Simulation summary

Sc6CrS8 (space group I4/mmm) was studied in r²SCAN (remark: metallic, and in good metals electrons carry most of the heat), where its bulk over shear modulus equals 1.57, its longitudinal sound speed equals 7.09 km/s, its transverse sound speed equals 4.16 km/s, its mean sound speed equals 4.61 km/s, its Debye temperature equals 518 K and its minimum lattice thermal conductivity equals 1.2 W/(m K).
Within r²SCAN, ScPd2Zn2 (space group C2/m) is found to have a states at the Fermi level per eV per atom of its element (Sc 3d) of 0.65, a states at the Fermi level per eV per atom of its element (Pd 4d) of 0.14 and a states at the Fermi level per eV per atom of its element (Zn 3d) of 0.005.
Within r²SCAN, K3ZnF6 (space group P21/c) is found to have a field gradient Vzz (Zn) of 9.65 ×10²¹ V/m², a field gradient's asymmetry (Zn) of 0.29, a quadrupole coupling size (Zn) of 28.5 MHz and a highest NQR line (Zn) of 8.40 MHz.
Within r²SCAN, K2Au2Se3S (space group Amm2) (at the lattice parameters of Rb2Au2Se3S) is found to have a mean distance to the nearest neighbour of 2.709 Å and a mean distance from the K site to its 14 nearest neighbours of 3.702 Å.
Within TM, In3TePS (space group P3m1) is found to have a formation energy of -0.29 eV/atom.
The (21-31) surface of Y6ZrO12 (space group R-3) (ending in 3 O over O) was studied in r²SCAN, where its filled surface states above valence top equals 0.19 eV and its tensile surface stress averaged over directions equals 0.9 N/m.
Within r²SCAN, Hf5Bi4(001) (space group I4/m) (film 7.6 angstroms in thickness) is found to have a surface energy of 1.22 J/m2.
Within r²SCAN, GdCu2Ge2 (space group I4/mmm) is found to have a net magnetic moment of 1.41 μB/atom.
ZrTiFe4 (space group P-3m1) was studied in r²SCAN, where its quadrupole coupling size (Ti) equals 3.42 MHz and its highest NQR line (Ti) equals 0.733 MHz.
Within HSE, Gd2CN2O2 (space group P-3m1) is found to have a calculated band gap of 4.99 eV.
VPd3Pt2 (space group Cmmm) was studied in r²SCAN, where its states at Fermi level with spin-orbit coupling equals 0.96 per eV per atom.
Within r²SCAN, Ba2SrIn2 (space group P-3m1) is found to have a permittivity at 633 nm (ε1) of -5.3 and a permittivity at 633 nm (ε2) of 13.
Within Boltzmann equation in r²SCAN+rVV10, ordered GaTe0.25Se0.75 (space group P63mc) is found to have a share of the lattice thermal conductivity that is tunnelling between modes at 300 K by the Boltzmann equation in r2SCAN of 0.28 %, a ratio of the best direction's lattice thermal conductivity to the worst's at 300 K by the Boltzmann equation in r2SCAN of 22.09, a lattice thermal conductivity in its worst direction at 300 K by the Boltzmann equation in r2SCAN of 0.82 W/(m K), a mean width of the phonons, as a share of their frequency, at 300 K by the Boltzmann equation in r2SCAN of 0.77 % and a mean lattice thermal conductivity at 300 K by the Boltzmann equation in r2SCAN of 12.36 W/(m K).
NaBaTiNbO6 (space group F-43m) was studied in r²SCAN, where its formation energy equals -3.05 eV/atom.
Within r²SCAN, Ba2SrSi6O12N2 (space group P-3) (remark: without LO-TO splitting) is found to have a highest zone-center phonon frequency of 1067 cm-1.
Within r²SCAN+rVV10, KAlSe2 (space group C2/c) is found to have a calculated band gap of 3.32 eV.